DFT results

crystal & space group & functional & result & measured \\
\hline
RbNa₂PtF₈ & P2/m, #10 & DFT (r2SCAN) & ΔE_hull 40 meV atom⁻¹; cohesive energy (E_coh) 3.52 eV/atom; calculated density 4.17 g/cm3; ΔEf with SOC -2.235 eV/atom & - \\
K₂Ce(PO₄)₂ & P2₁/c, #14 & DFT (r2SCAN) & ΔE_hull 0.0 meV atom⁻¹; cohesive energy (E_coh) 5.52 eV/atom; calculated density 3.82 g/cm3 & - \\
Ba2ZnAlF9 & Pnma & DFT (r2SCAN) & ΔE_hull 5 meV atom⁻¹; cohesive energy (E_coh) 5.08 eV/atom; calculated density 4.95 g/cm3 & - \\
SrMgPH & R-3m, #166 & DFT (r2SCAN) & ΔE_hull 16 meV atom⁻¹; cohesive energy (E_coh) 3.26 eV/atom; calculated density 2.86 g/cm3 & - \\
AuP & Imma, #74 & DFT (r2SCAN) & ΔE_hull 0.0 meV atom⁻¹; cohesive energy (E_coh) 3.56 eV/atom; calculated density 8.30 g/cm3; ΔEf with SOC -0.147 eV/atom & - \\
veszelyite (Cu₂Zn(PO₄)(OH)₃·2H₂O) & - & r2SCAN+U & ΔE_hull 0.0 meV atom⁻¹; calculated density 3.43 g/cm3 & - \\
Ba₃Bi₂ & P-3m1, #164 & r2SCAN+rVV10 & ΔE_hull 21 meV atom⁻¹; cohesive energy (E_coh) 3.51 eV/atom; calculated density 6.00 g/cm3; ΔEf with SOC -1.141 eV/atom & - \\
Ba₃CdU₂S₉ & P-3m1, #164 & r2SCAN+rVV10 & ΔE_hull 29 meV atom⁻¹; cohesive energy (E_coh) 5.02 eV/atom; calculated density 5.26 g/cm3; ΔEf with SOC -1.855 eV/atom & - \\
NaMnP & P4/nmm & DFT (r2SCAN) & ΔE_hull 0.0 meV atom⁻¹; cohesive energy (E_coh) 3.28 eV/atom; calculated density 3.22 g/cm3 & density = 3.13 g/cm³ (Cu2Sb type, measured density) \\
Fr2RhO3 & Cmcm & r2SCAN+rVV10 & ΔE_hull 70 meV atom⁻¹; calculated density 5.89 g/cm3; ΔEf with SOC -1.135 eV/atom & - \\
C₂H₁₂F₆N₂O₆P₂U₂ & P-1, #2 & r2SCAN+rVV10 & ΔE_hull 40 meV atom⁻¹; cohesive energy (E_coh) 4.74 eV/atom; calculated density 4.30 g/cm3; ΔEf with SOC -1.784 eV/atom & - \\
K₂CePuS₄ & P2/m, #10 & r2SCAN+rVV10 & ΔE_hull 0.0 meV atom⁻¹; cohesive energy (E_coh) 4.83 eV/atom; calculated density 4.47 g/cm3 & - \\
TlCoNbSe₃ & P2₁/m, #11 & DFT (r2SCAN) & ΔE_hull 20 meV atom⁻¹; cohesive energy (E_coh) 4.15 eV/atom; calculated density 7.06 g/cm3; ΔEf with SOC -0.653 eV/atom & - \\
K4Ge2O[B4O8(OH)]2 & C2/c & DFT (r2SCAN) & ΔE_hull 0.0 meV atom⁻¹; cohesive energy (E_coh) 5.73 eV/atom; calculated density 2.81 g/cm3 & - \\
Ba(SH)₂ & P-3m1, #164 & r2SCAN+rVV10 & ΔE_hull 71 meV atom⁻¹; cohesive energy (E_coh) 3.67 eV/atom; calculated density 2.75 g/cm3 & - \\
GaAlS₃ & Cmc2₁, #36 & r2SCAN+rVV10 & ΔE_hull 5 meV atom⁻¹; cohesive energy (E_coh) 4.24 eV/atom; calculated density 3.28 g/cm3 & - \\